DFT results

## HfOs on CdSe(0001)
DFT (r2SCAN) results
interfacial energy σ: 0.32 J/m^2

## InSbZr in P4/nmm, No. 129
r2SCAN+rVV10 results
volume per atom: 24.4 Å³/atom

## BiSe$_{4}$Y$_{2}$ in Imma, No. 74
DFT (r2SCAN) results
bulk modulus B: 46 GPa

## AuInNi$_{4}$ in P$\bar{6}$m2, No. 187
DFT (LDA) results
mean density of states in a window of roughly ±0.2 eV centred on E$_{F}$: 1.016 states/eV per atom

## B$_{2}$O$_{6}$SrU in R$\bar{3}$, No. 148
r2SCAN+U results
conduction-band effective mass: 9.70 m_e

## pyrochlore Lu$_{2}$O$_{7}$V$_{2}$
hybrid DFT (HSE06) results
theoretical min. direct gap: 2.48 eV

## Ba4Se3Te in I4/mmm
PET-MAD-S 1.6+D3(BJ) (machine-learned potential) results
elastic tensor component C$_{44}$: 16.71 GPa
Poisson's ratio (Voigt–Reuss–Hill average): 0.244
longitudinal wave speed c$_{L}$ in a polycrystal: 3.725 km/s
transverse elastic wave velocity in the polycrystal: 2.167 km/s
Θ$_{D}$ (elastic): 213.6 K

## AgBaGe$_{3}$Sr in Fmmm, No. 69
DFT (r2SCAN) results
interband contribution to ε$_{2}$ at 3 eV: 11
interband contribution to ε$_{2}$ at 5 eV: 7.0